Simulation summary

DFT (LDA) gives CrV4 in R-3m a frequency of the lowest Γ-point optical mode (negative values denote imaginary frequencies) of 225.3 cm⁻¹.
DFT (r2SCAN) gives GaZn2Rh6Hf3 in Immm a frequency of the lowest Γ-point optical mode (negative values denote imaginary frequencies) of 88.73 cm⁻¹.
DFT-PBEsol gives rutile SnO2 in P4_2/mnm (at 10 GPa) a frequency of the lowest Γ-point optical mode (negative values denote imaginary frequencies) of 40.40 cm⁻¹.
CHGNet 0.3.0 (machine-learned potential) predicts that NbAs in I4_1md (under biaxial strain of +2% in the (110) plane, other dimensions fixed) has a frequency of the lowest Γ-point optical mode (negative values denote imaginary frequencies) of 60.48 cm⁻¹.
HSE06+D3 predicts that BeSe in P4/nmm (uniaxially strained by -1% along [100]) has a frequency of the lowest Γ-point optical mode (negative values denote imaginary frequencies) of 137.0 cm⁻¹.
PBEsol+D3(BJ)-ATM gives Ga3BN3P in P3m1 a frequency of the lowest Γ-point optical mode (negative values denote imaginary frequencies) of 97.16 cm⁻¹.
PET-OMAD-S (machine-learned potential) predicts that CdRu2Al3 in P4/mmm has a frequency of the lowest Γ-point optical mode (negative values denote imaginary frequencies) of 82.95 cm⁻¹.
DFT-PBEsol gives Ta4TiN5 in P-6m2 a frequency of the lowest Γ-point optical mode (negative values denote imaginary frequencies) of 81.12 cm⁻¹, a 300 K lattice-scattering resistivity in the basal plane of 21.06 μΩ·cm, a c-axis electron-phonon resistivity at 300 K of 121.9 μΩ·cm, an EPC constant λ of 0.263 and an electron MFP at 300 K of 14.56 nm.
DFT-PBEsol predicts that Pb2Ge3S2Se3 in R3m (at 0.5 GPa) has a frequency of the lowest Γ-point optical mode (negative values denote imaginary frequencies) of -58.39 cm⁻¹.
hybrid DFT (HSE06) gives ZnPd3Mg2 in P4/mmm a frequency of the lowest Γ-point optical mode (negative values denote imaginary frequencies) of 80.63 cm⁻¹.
DFT-PBEsol gives Ru3Nb2Y in P4/mmm a frequency of the lowest Γ-point optical mode (negative values denote imaginary frequencies) of 75.08 cm⁻¹, a 300 K lattice-scattering resistivity in the basal plane of 64.64 μΩ·cm, a c-axis electron-phonon resistivity at 300 K of 71.48 μΩ·cm, an EPC constant λ of 1.015 and an electron MFP at 300 K of 3.330 nm.
DFT (r2SCAN) predicts that Cd2SSe in I4_1/amd has a frequency of the lowest Γ-point optical mode (negative values denote imaginary frequencies) of 50.17 cm⁻¹.
PET-OMat-S (machine-learned potential) gives Al2NP in R3m a frequency of the lowest Γ-point optical mode (negative values denote imaginary frequencies) of 76.39 cm⁻¹.
DFT (r2SCAN) predicts that Al5N2P2Sb in R3m (uniaxially strained by +1.5% along [11-20]) has a frequency of the lowest Γ-point optical mode (negative values denote imaginary frequencies) of 51.89 cm⁻¹.
DFT-PBEsol predicts that YCrF6 in R-3 (on the lattice of BiCrF6) has a frequency of the lowest Γ-point optical mode (negative values denote imaginary frequencies) of 84.32 cm⁻¹.
PET-MAD-S 1.6 (machine-learned potential) gives Pt10RhIr in C2/m (under biaxial strain of +1.5% in the (001) plane) a frequency of the lowest Γ-point optical mode (negative values denote imaginary frequencies) of 81.41 cm⁻¹.
EAM (force field) gives PtPdW in Cmcm (under biaxial strain of +1.2% in the (100) plane) a frequency of the lowest Γ-point optical mode (negative values denote imaginary frequencies) of 36.21 cm⁻¹.